Computed values

r2SCAN + spin-orbit coupling run on pucherite (VBiO4), free holes finished: highest power factor over relaxation time (300 K) = 20 ×10¹⁰ W/(m K² s), highest power factor over relaxation time (600 K) = 40 ×10¹⁰ W/(m K² s), highest power factor over relaxation time (900 K) = 50 ×10¹⁰ W/(m K² s)
r2SCAN run on CuAu2Ta (P4mm), (110) face, 4.1 Å thick film finished: density of states within about 0.2 eV of the Fermi level = 0.726 states/eV per atom
HSE06 run on ordered ZnTe0.5S0.5 (P-4m2) finished: calculated least direct gap = 1.88 eV, calculated band gap with spin-orbit coupling = 1.63 eV, density = 4.97 g/cm³, energy above competing phases = 66 meV/atom; vs measured: ZnTe0.5S0.5 (alloy): band gap = 2.36 eV
r2SCAN run on PtGeSi (P21/c) finished: elastic constant (C44) = 28.9 GPa, elastic constant (C55) = 41.5 GPa, elastic constant (C66) = 52.3 GPa, elastic constant (C15) = 17.9 GPa, elastic constant (C25) = -28.6 GPa, elastic constant (C35) = -13.4 GPa
r2SCAN+rVV10 with HSE06 band edges run on monolayer LaOI stacked on monolayer BiBrTe finished: electron barrier from the lower sheet into the upper = 2.00 eV
r2SCAN run on Mn(BH4)2 (I41/acd) finished: quadrupole coupling size (B) = 0.398 MHz, highest NQR line (B) = 0.199 MHz
r2SCAN+rVV10 run on Fm-3m NaF(100) on P63mc ZnO(10-10) finished: work of separation = 0.604 J/m², shortest distance across = 2.12 Å, interface dipole = -1.82 eV
r2SCAN run on CaCu2P2 (I4/mmm) finished: permittivity at 633 nm (ε1) = 7.6, permittivity at 633 nm (ε2) = 15
r2SCAN run on delta-WC finished: ratio of the second-greatest to the greatest of the three principal plasma energies = 1, share of sunlight that a flat surface absorbs = 57 %, transmittance of daylight through a film 10 nm thick = 27 %, plasmonic quality −ε1/ε2 at 633 nm = 0.00, reflectance at 633 nm = 43 %, contrast of the reflectance between polarisations at 633 nm = 4 points
r2SCAN run on Y2Na2B2TeO10 (P21/c) finished: distance to the next valence band = 0.00 eV
SevenNet-0 (machine-learned potential) run on LiNbO3-type SnZnO3 finished: elastic constant C44 = 60.66 GPa, Poisson's ratio (Hill average) = 0.330, longitudinal speed of sound in a polycrystal = 6.245 km/s, transverse speed of sound in a polycrystal = 3.147 km/s, elastic Debye temperature = 462.2 K
r2SCAN+rVV10 run on Tl2HI2 (C2/m) finished: hole mass (at 2° from the normal to the bc plane) = 0.59 m_e, hole mass (along b) = 1.5 m_e, hole mass (at 2° from c) = 1.9 m_e
r2SCAN+rVV10 with HSE06 band edges run on trigonal SnS2(0001) on monoclinic Zn2V2O7(021) finished: valence offset (film less substrate) = 1.28 eV, conduction offset (film less substrate) = 0.112 eV
r2SCAN+rVV10 with HSE06 band edges run on Na2SiO2(OH)2·4H2O (P-1), H self-interstitial, at the chemical potential limit most favorable to the defect finished: formation energy with Fermi level at valence band top (charge +1) = -2.21 eV, formation energy with Fermi level at valence band top (charge -1) = 6.02 eV
SevenNet-0 (machine-learned potential) run on HfNb8 (I4/mmm), same cell size and shape as Nb8V (remark: without LO-TO splitting) finished: highest zone-center phonon frequency = 161 cm-1
r2SCAN run on SmCd2 (P6/mmm) finished: wavelength (dip in reflectance) = 500 nm, reflectance (dip in reflectance) = 43 %